| compound | space group | functional | result |
|---|---|---|---|
| BaGe₂MnS₆ | C2/c | r2SCAN meta-GGA | energy above the convex hull 48 meV per atom; atomisation energy per atom 4.05 eV atom⁻¹; density ρ 3.72 g/cm^3 |
| LiUCl5 | C2/c | r2SCAN+U | energy above the convex hull 34 meV per atom; density ρ 3.20 g/cm^3 |
| C₁₃H₁₃N | P2₁ | r2SCAN+rVV10 | energy above the convex hull 121 meV per atom; atomisation energy per atom 5.07 eV atom⁻¹; density ρ 1.34 g/cm^3 |
| sodium magnesium indium chloride (Na₃MgIn₃Cl₈) | R3̄m | r2SCAN+rVV10 | energy above the convex hull 52 meV per atom; atomisation energy per atom 3.23 eV atom⁻¹; density ρ 2.98 g/cm^3 |
| B₈La₂O₁₅ | P2/c | r2SCAN meta-GGA | energy above the convex hull 10 meV per atom; atomisation energy per atom 6.90 eV atom⁻¹; density ρ 4.62 g/cm^3 |
| lead gallium bromide (PbGa₂Br₄) | Cmmm | r2SCAN+rVV10 | energy above the convex hull 124 meV per atom; atomisation energy per atom 2.85 eV atom⁻¹; density ρ 4.74 g/cm^3; formation enthalpy with spin-orbit coupling -0.647 eV atom⁻¹ |
| lithium europium iridium hydride (LiEuIrH₆) | F4̄3m | r2SCAN meta-GGA | energy above the convex hull 0.0 meV per atom; atomisation energy per atom 3.39 eV atom⁻¹; density ρ 6.33 g/cm^3; formation enthalpy with spin-orbit coupling -0.623 eV atom⁻¹ |
| barium actinium bismuth oxide (BaAcBiO₄) | Imma | r2SCAN meta-GGA | energy above the convex hull 128 meV per atom; atomisation energy per atom 5.25 eV atom⁻¹; density ρ 7.25 g/cm^3; formation enthalpy with spin-orbit coupling -2.433 eV atom⁻¹ |